Simulation summary

Compound, Space group, Case, Theory, Remark, Result, lab value
KCl2F, P-6m2, -, HSE, without LO-TO splitting, top zone-centre optical mode 499 cm-1, -
half-Heusler RuZrSb, -, -, r²SCAN, -, Fermi velocity vF 3.27 10⁵ m/s, -
rhombohedral Th2Cr3O13, R32, -, r2SCAN+U, -, volumetric mass density 3.87 g/cm³; E_compound − E_competing phases 89 meV atom⁻¹, -
rhombohedral GeSb2Se4, R3m, "ultrathin sheet, 2-layer", optB88-vdW, -, cleavage energy 0.4 J/m², -
monoclinic BiCd4O10B3, Cm, -, GGA-PBE, -, volumetric mass density 6.18 g/cm³; E_compound − E_competing phases -1 meV atom⁻¹; crystal binding energy relative to isolated atoms 4.75 eV/atom, -
AlB2-type HfB2, P6/mmm, at 2.5 GPa, AM05, -, calculated bandgap energy 0.0 eV, "HfB2 (P6/mmm) at ambient pressure: band gap = 0 eV (a metal, no gap)"
tetragonal GeO2, -, -, "an optimally tuned hybrid (PBE-based, with a spin-orbit correction)", -, calculated difference between the minimum direct gap and the fundamental gap with the optimally tuned hybrid functional 0.00 eV, -
hexagonal Ta2CN, P6_3/mmc, -, r²SCAN, -, ΔHf -0.9 eV/atom, -